Simulation summary

crystal & theory & remark & result \\
\hline
P4/mbm Nb₃B₂(110) with an I4/mmm In(101) overlayer & r2SCAN+rVV10 & - & work of separation 2.94 J/m^2; smallest cross-interface atomic separation 2.91 Å; contact potential difference Φ(In) − Φ(Nb₃B₂) -0.773 eV \\
Pnnm In₄Se₃(100) with a Pm-3m HfIr₃(100) overlayer & r2SCAN+rVV10 & this method failed a lab check: work of separation & work of separation 2.75 J/m^2 \\
Cmce LaOS(111) with a Cmcm FeAl₆(001) overlayer & r2SCAN+rVV10 & this method failed a lab check: work of separation & work of separation 1.88 J/m^2 \\
Fm-3m NiSi₂(111) with a Pm-3m Ni₃Si(111) overlayer & r2SCAN+rVV10 & - & work of separation 3.29 J/m^2; smallest cross-interface atomic separation 2.15 Å; contact potential difference Φ(Ni₃Si) − Φ(NiSi₂) 0.382 eV \\
I-42m Cu2HgGeS4(001) on Cmc21 SrBi2Ta2O9(100) & r2SCAN+rVV10 & - & work of separation 0.56 J/m^2; smallest cross-interface atomic separation 2.13 Å; interfacial dipole -0.04 eV \\
Fd-3m NdMg₂(100) with an I4/mmm SrGa₄(112) overlayer & r2SCAN+rVV10 & - & work of separation 1.91 J/m^2; smallest cross-interface atomic separation 2.77 Å; contact potential difference Φ(SrGa₄) − Φ(NdMg₂) 0.78 eV \\
F-43m GaN(110) with a Fm-3m SnTe(110) overlayer & r2SCAN+rVV10 & - & work of separation 1.31 J/m^2; smallest cross-interface atomic separation 2.21 Å; interfacial dipole -0.208 eV \\
P2₁/m TiS₃(001) with a P-4m2 AlInAs₂(100) [zincblende (110)] overlayer & r2SCAN+rVV10 & - & work of separation 0.40 J/m^2; smallest cross-interface atomic separation 2.28 Å; interfacial dipole -0.87 eV \\
Cmcm ZrGe₂(021) with an Im-3m Li(110) overlayer, coincidence cell 3 & r2SCAN+rVV10 & - & work of separation 1.80 J/m^2; smallest cross-interface atomic separation 2.47 Å; contact potential difference Φ(Li) − Φ(ZrGe₂) -1.49 eV \\
Cmmm BiTi₈O₇(010) with a P4/mmm PdHg(110) overlayer & r2SCAN+rVV10 & - & work of separation 1.69 J/m^2; smallest cross-interface atomic separation 2.72 Å; contact potential difference Φ(PdHg) − Φ(BiTi₈O₇) 1.38 eV \\
P-6m2 WN(10-10) on P4/nmm BaZrN2(001) & r2SCAN+rVV10 & this method failed a lab check: work of separation & work of separation 0.95 J/m^2 \\
Pnma SrCaSn(001) with a Pnma Sr₂Sn(001) overlayer & r2SCAN+rVV10 & - & work of separation 1.49 J/m^2; smallest cross-interface atomic separation 3.22 Å; interfacial dipole -0.0514 eV \\
spinel-type MgAl₂O₄(001) covered by TiAl(101) & r2SCAN+rVV10 & this method failed a lab check: a work of adhesion's change between two substrates & work of separation 0.790 J/m^2; min(W_sep, 2γ_metal) 0.786 J/m^2; Young's contact angle 128 deg \\
ScOI bilayer & r2SCAN+rVV10 & - & work of separation 0.221 J/m^2; interlayer sliding stiffness 7.6 GPa/nm; interlayer gap between outermost atomic planes 3.227 Å \\
Ir(111) on ScN(001) (rock salt structure) & r2SCAN+rVV10 & this method failed its lab check & work of separation 2.33 J/m^2; min(W_sep, 2γ_metal) 2.33 J/m^2; Young's contact angle 102 deg \\
Ba(110) on CaF2(111) (fluorite structure) & r2SCAN+rVV10 & this method failed a lab check: a work of adhesion's change between two substrates & work of separation 0.300 J/m^2; min(W_sep, 2γ_metal) 0.301 J/m^2; Young's contact angle 104 deg \\